Calculated properties

C₇H₆F₂ (P2₁/c) / r2SCAN meta-GGA / r2SCAN band gap before spin-orbit correction 4.56 eV
TmNiGa (Pnma) / r2SCAN meta-GGA / electron-phonon coupling parameter λ_ep 0.48 / Σλ_ν/λ for the three lowest phonon branches (ν = 1–3) 33 % / superconducting T_c without 4f moments 0.59 K / superconducting transition temperature from an anisotropic calculation without 4f moments 0.64 K / superconducting transition temperature from the McMillan equation without 4f moments 0.70 K / Allen–Dynes T_c neglecting 4f magnetic moments 0.71 K
KPtPaTe₃ (Cmcm) / r²SCAN with spin–orbit coupling / spin splitting ΔE_VB 0.00 meV / spin-splitting parameter α of the valence band 0.00 eV Å / SOC-induced conduction-band spin splitting 0.00 meV / SOC-induced spin-splitting parameter α (conduction band) 0.00 eV Å
swedenborgite NaBe₄SbO₇ / r2SCAN meta-GGA / Fröhlich coupling constant α for electrons 2.39 / electron polaron binding energy 194 meV / e⁻ polaron eff. mass 0.97 m_e / mean LO phonon frequency ω_LO 79 meV
Ge (110) with a ZrGa overlayer / r2SCAN meta-GGA / interfacial energy σ 0.04 J/m^2
Mg2Ni3O8 (C2/m) / r²SCAN+U / shear modulus of elasticity 63.3 GPa / Young modulus 168 GPa / Poisson's ratio ν 0.33 / ρ 4.68 g/cm3 / bulk modulus under hydrostatic loading 155 GPa / universal anisotropy factor A_U 2.7
Bi₄As₂Se₃ (P3̄m1), As(3d5/2) photoemission peak / HSE06 hybrid DFT / binding energy relative to the valence band maximum 39.61 eV
tungstia (Cmcm) / r²SCAN with spin–orbit coupling / Seebeck tensor component S_aa at 900 K without doping -359 uV/K / thermoelectric power of the undoped crystal parallel to the b axis at 900 K -332 uV/K / c-axis Seebeck coefficient α_c (undoped, T = 900 K) -776 uV/K
manganese disilicide (I4/mmm), (101) face / DFT (PBEsol) / workfunction 4.8 eV
R-3m KLaO2(0001) on I4/mmm Ca4P2O(110) / r²SCAN+rVV10 / separation work 0.947 J/m^2 / d_min (film–substrate) 2.34 angstrom / interface dipole barrier -2.72 eV
Ag₃Bi₃TiS₈ (R3̄m) / r2SCAN meta-GGA / shortest Ti–S bond length 2.49 angstrom / shortest Ag–S bond length 2.73 angstrom / shortest Bi–S bond length 2.81 angstrom
CeZnGeO (P4/nmm) / HSE06 hybrid DFT / max abs(m) in Ce atomic spheres 0.83 μB
Pd3Ag (Cmmm) / EAM (force field) / Hill shear modulus 43.20 GPa / VRH Young's modulus 119.6 GPa / ν_H 0.384 / speed of sound (longitudinal, polycrystalline) 4.429 km/s / transverse sound velocity v_t of the polycrystalline aggregate 1.923 km/s / Debye temperature from elastic constants 261.2 K
MnAl2TeO8 (Cmmm), at 300 K / r²SCAN+U / 50% quantile of the κ_L-weighted phonon frequency distribution for a 100 nm grain size 170 cm^-1 / 90% quantile of the κ_L-weighted phonon frequency distribution for a 100 nm grain size 401 cm^-1
Fe11Co5 (P4/mmm) / r2SCAN meta-GGA / minimum site-exchange energy of two unlike atoms -0.05 eV
BaZrSeS₂ (P4/mmm) / r²SCAN+rVV10 / effective mass of electrons 0.26 m_e